According to r2SCAN+rVV10, P-3m1 Mg(OH)2(0001) on monolayer MoS2 (remark: this method missed its lab check) has an out-of-plane electronic dielectric constant of the film of 2.55.
At the r2SCAN+rVV10 level, a cubic ZrO2(111) (distorted by relaxation)/WN(0001) junction (remark: this method missed its lab check) shows an out-of-plane electronic dielectric constant of the film of 5.19.
According to r2SCAN+rVV10, a cubic BN(110)/FeCo(110) junction (remark: this method missed its lab check) has an out-of-plane electronic dielectric constant of the film of 4.48.